Computed values

TlPb5Cl11 [C2/m, #12] was studied in r2SCAN+rVV10, where its formation energy relative to the convex hull equals 97 meV per atom, its cohesive energy equals 3.24 eV atom⁻¹, its ρ equals 5.47 g/cc and its formation energy E_f calculated with spin–orbit coupling (SOC) equals -1.241 eV atom⁻¹.
Within r2SCAN+rVV10, SrInBr2Cl [P21/m] is found to have a formation energy relative to the convex hull of 66 meV per atom, a cohesive energy of 3.63 eV atom⁻¹ and a ρ of 4.00 g/cc.
Within r2SCAN+rVV10, Rb4LaNp3Se8 [R-3m, #166] is found to have a formation energy relative to the convex hull of 0.0 meV per atom, a cohesive energy of 4.61 eV atom⁻¹, a ρ of 5.83 g/cc and a formation energy E_f calculated with spin–orbit coupling (SOC) of -1.828 eV atom⁻¹.
Within r2SCAN+U, RbLa2CoO5 [P4/mbm, #127] is found to have a formation energy relative to the convex hull of 21 meV per atom and a ρ of 6.06 g/cc.
GeSi2As3 [C2/m] was studied in r2SCAN+rVV10, where its formation energy relative to the convex hull equals 7 meV per atom, its cohesive energy equals 3.90 eV atom⁻¹ and its ρ equals 4.22 g/cc.
orthorhombic potassium niobate was studied in r2SCAN, where its formation energy relative to the convex hull equals 0.0 meV per atom, its cohesive energy equals 5.94 eV atom⁻¹ and its ρ equals 4.59 g/cc. Experimentally, it has a density of 4.617 g/cm³ (orthorhombic).
Within r2SCAN, CaZnOS [Cmc21] is found to have a formation energy relative to the convex hull of 24 meV per atom, a cohesive energy of 4.41 eV atom⁻¹ and a ρ of 3.62 g/cc. Experiment gives CaZnOS (hexagonal, P63mc) a density of 3.66 g/cm³ (calculated from lattice parameters).
FrMgInF6 [Imma, #74] was studied in r2SCAN, where its formation energy relative to the convex hull equals 0.0 meV per atom, its ρ equals 5.18 g/cc and its formation energy E_f calculated with spin–orbit coupling (SOC) equals -3.239 eV atom⁻¹.
Within r2SCAN, KTcF5 [C2/c] is found to have a formation energy relative to the convex hull of 18 meV per atom, a cohesive energy of 4.32 eV atom⁻¹ and a ρ of 2.98 g/cc.
W2MoTe4Se2 [P3m1, #156] was studied in r2SCAN+rVV10, where its formation energy relative to the convex hull equals 52 meV per atom, its cohesive energy equals 4.54 eV atom⁻¹, its ρ equals 8.48 g/cc and its formation energy E_f calculated with spin–orbit coupling (SOC) equals -0.272 eV atom⁻¹.
Within r2SCAN, Ba4Ga6O12S [I-43m, #217] is found to have a formation energy relative to the convex hull of 40 meV per atom, a cohesive energy of 5.12 eV atom⁻¹ and a ρ of 4.30 g/cc.
AgZnF5 [P-1, #2] was studied in r2SCAN, where its formation energy relative to the convex hull equals 67 meV per atom, its cohesive energy equals 2.97 eV atom⁻¹ and its ρ equals 4.69 g/cc.
Cs2YGaCl6 [P21/c] was studied in r2SCAN+rVV10, where its formation energy relative to the convex hull equals 62 meV per atom, its cohesive energy equals 3.91 eV atom⁻¹ and its ρ equals 3.25 g/cc.
Within r2SCAN+U, NaNpF6 [Fm-3m, #225] is found to have a formation energy relative to the convex hull of 0.0 meV per atom and a ρ of 3.79 g/cc.
Within r2SCAN, K3CrH7 [Fmm2, #42] is found to have a formation energy relative to the convex hull of 29 meV per atom, a cohesive energy of 2.28 eV atom⁻¹ and a ρ of 1.94 g/cc.
PbTiTeO6 [P-31c, #163] was studied in r2SCAN, where its formation energy relative to the convex hull equals 0.0 meV per atom, its cohesive energy equals 4.91 eV atom⁻¹, its ρ equals 6.27 g/cc and its formation energy E_f calculated with spin–orbit coupling (SOC) equals -1.879 eV atom⁻¹.